Within r2SCAN meta-GGA, Ag2AlCa8 (space group C2/m, no. 12) is found to have an ωp of 2.42 eV, an RMS Fermi velocity of 3.51 ×10⁵ m/s, a product of resistivity and mean free path of 31.4 ×10⁻¹⁶ Ω m², a lowest free-carrier plasma energy of 2.19 eV, a plasma frequency along the direction where it is highest of 2.55 eV and a resistivity scaling figure of merit ρλ for the best axis of 29.5 ×10⁻¹⁶ Ω m².